Calculated properties

RbGaGeS4 in No. 4; r2SCAN+rVV10; Rb 4p orbital occupancy per atom: 6.0; Rb 4p-band center vs. VBM (occupied states): -9.75 eV; Ga 4s orbital occupancy per atom: 0.9; Ga 4s-band center vs. VBM (occupied states): -7.15 eV; Ga 4p orbital occupancy per atom: 1.7; Ge 4s orbital occupancy per atom: 1.2
C7H5Cl2NO in P-1; r2SCAN+rVV10; C 2p orbital occupancy per atom: 2.7; C 2p-band center vs. VBM (occupied states): -5.02 eV; H 1s orbital occupancy per atom: 0.6; H 1s-band center vs. VBM (occupied states): -6.14 eV; O 2p orbital occupancy per atom: 4.5; O 2p-band center vs. VBM (occupied states): -4.51 eV
LaNiRhGaSb in No. 129; r2SCAN; Rh 4d orbital occupancy per atom: 8.4; E_F-referenced center of mass of the occupied Rh 4d partial DOS: -2.72 eV; Ga 4s orbital occupancy per atom: 1.2; E_F-referenced center of mass of the occupied Ga 4s partial DOS: -6.36 eV; Ga 4p orbital occupancy per atom: 2.3; E_F-referenced center of mass of the occupied Ga 4p partial DOS: -2.64 eV
TlGa5I6 in C2/m; r2SCAN+rVV10; Tl 6s orbital occupancy per atom: 2.0; Tl 6s-band center vs. VBM (occupied states): -4.87 eV; Tl 6p orbital occupancy per atom: 1.0; Ga 4s orbital occupancy per atom: 1.9; Ga 4s-band center vs. VBM (occupied states): -4.02 eV; Ga 4p orbital occupancy per atom: 1.1